| formula | symmetry | method | remark | result |
|---|---|---|---|---|
| CoNiO$_4$Zn | Imma | GGA-PBEsol | another spin order may be lower | total spin moment 1.00 μB per formula unit |
| C14H13CoNO7 | P-1, No. 2 | r2SCAN+rVV10 | - | total spin moment per formula unit 3.00 μB |
| Pt$_3$Y$_5$ | P6$_3$/mcm | r2SCAN meta-GGA | - | total spin moment 0.00 μB/formula unit |
| CoCu | P-6m2 | r2SCAN meta-GGA | - | total magnetic moment 1.75 μB per formula unit |
| Co$_3$Fe$_2$Ni$_3$ | Pmmm | GGA-PBE | another spin order may be lower | magnetic moment 12.14 μB/formula unit |
| LaBO3 | R-3c | r2SCAN+rVV10 | - | M$_{tot}$ per f.u. 0.00 Bohr magnetons |
| infinite-layer LaNiO$_2$ | - | PBE0 | in its own antiferromagnetic order | total magnetic moment per formula unit 0.00 μB |
| Ca$_5$OSn$_3$ | I4/mcm | r2SCAN meta-GGA | the magnetic order is undecided | total spin moment 0.41 μB/formula unit |
| Ca2LaMg2Si2O8(AsO4) | I41/acd | r2SCAN meta-GGA | - | M$_{tot}$ per f.u. 0.00 Bohr magnetons |
| AsITe | P3m1 | vdW-DF3-opt2 | - | magnetic moment 0.00 μB/formula unit |
| MgIn2S4 | P-3m1 | r2SCAN+rVV10 | - | total magnetic moment 0.00 μB per formula unit |
| Pd$_3$S$_2$Sb$_2$ | C2/m | r2SCAN meta-GGA | - | total spin moment per formula unit 0.00 μB |